## MoBrCl3 (space group P-1)
r²SCAN+U+rVV10 results
electron DOS effective mass: 7.4 m0
electron effective density of states (Nc) at 300 K: 5e+20 per cm³
gap to the next-higher conduction band in the same spin channel: 0.08 eV
hole eff. mass: 6.0 m0
mh* (DOS): 6.2 m0
effective density of states in the valence band at 300 K: 3.8e+20 per cm³

## MnSn5Se6 (space group C2/m)
r²SCAN+rVV10 results
electron DOS effective mass: 0.35 m0
electron effective density of states (Nc) at 300 K: 5.2e+18 per cm³
gap to the next-higher conduction band in the same spin channel: 0.57 eV
hole eff. mass: 0.25 m0
mh* (DOS): 0.36 m0
effective density of states in the valence band at 300 K: 5.5e+18 per cm³

## ZnCoP2O7 (space group P-1)
r²SCAN+U results
electron DOS effective mass: 12 m0
electron effective density of states (Nc) at 300 K: 1.1e+21 per cm³
gap to the next-higher conduction band in the same spin channel: 0.00 eV
hole eff. mass: 12 m0
mh* (DOS): 9.2 m0
effective density of states in the valence band at 300 K: 7e+20 per cm³

## Rb2Na2TeS (space group P4mm)
r²SCAN+rVV10 results
electron DOS effective mass: 0.28 m0
electron effective density of states (Nc) at 300 K: 3.6e+18 per cm³
energy separation to the next conduction band: 1.03 eV
hole eff. mass: 1.5 m0
mh* (DOS): 4.6 m0
effective density of states in the valence band at 300 K: 2.5e+20 per cm³

## LiSm2IrO6 (space group P21/c)
r2SCAN results
electron DOS effective mass: 4.1 m0
electron effective density of states (Nc) at 300 K: 2.1e+20 per cm³
gap to the next-higher conduction band in the same spin channel: 0.00 eV
hole eff. mass: 9.7 m0
mh* (DOS): 9.7 m0
effective density of states in the valence band at 300 K: 7.5e+20 per cm³

## Rb2PuBr6 (space group P4/mnc)
r²SCAN+rVV10 results
electron DOS effective mass: 6.7 m0
electron effective density of states (Nc) at 300 K: 4.4e+20 per cm³
gap to the next-higher conduction band in the same spin channel: 0.00 eV
ΔE from CBM to opposite-spin CBM: 1.17 eV
hole eff. mass: 2.3 m0
mh* (DOS): 4.9 m0

## K2Li4BiSb (space group Pmm2)
r²SCAN+rVV10 results
electron DOS effective mass: 0.23 m0
electron effective density of states (Nc) at 300 K: 2.8e+18 per cm³
energy separation to the next conduction band: 0.61 eV
hole eff. mass: 0.40 m0
mh* (DOS): 0.82 m0
effective density of states in the valence band at 300 K: 1.9e+19 per cm³

## NaSiON (space group Pca21)
r2SCAN results
electron DOS effective mass: 0.46 m0
electron effective density of states (Nc) at 300 K: 7.9e+18 per cm³
energy separation to the next conduction band: 2.31 eV
hole eff. mass: 3.6 m0
mh* (DOS): 3.3 m0
effective density of states in the valence band at 300 K: 1.5e+20 per cm³

## Cs2NdTmSe4 (space group P2/m)
r²SCAN+rVV10 results
electron DOS effective mass: 0.92 m0
electron effective density of states (Nc) at 300 K: 2.2e+19 per cm³
energy separation to the next conduction band: 0.00 eV
hole eff. mass: 0.74 m0
mh* (DOS): 1.4 m0
effective density of states in the valence band at 300 K: 4.3e+19 per cm³

## NaTl2US4 (space group P2/m)
r²SCAN+rVV10 results
electron DOS effective mass: 8.5 m0
electron effective density of states (Nc) at 300 K: 6.2e+20 per cm³
gap to the next-higher conduction band in the same spin channel: 0.00 eV
hole eff. mass: 1.0 m0
mh* (DOS): 1.4 m0
effective density of states in the valence band at 300 K: 4.1e+19 per cm³

## Rb3Y3PuO8 (space group R-3m)
r2SCAN results
electron DOS effective mass: 8.1 m0
electron effective density of states (Nc) at 300 K: 5.8e+20 per cm³
gap to the next-higher conduction band in the same spin channel: 0.04 eV
ΔE from CBM to opposite-spin CBM: 1.01 eV
hole eff. mass: 7.1 m0
mh* (DOS): 5.3 m0

## Sr2GeO4 (space group Ama2)
r2SCAN results
electron DOS effective mass: 0.41 m0
electron effective density of states (Nc) at 300 K: 6.6e+18 per cm³
energy separation to the next conduction band: 1.75 eV
hole eff. mass: 1.4 m0
mh* (DOS): 1.9 m0
effective density of states in the valence band at 300 K: 6.8e+19 per cm³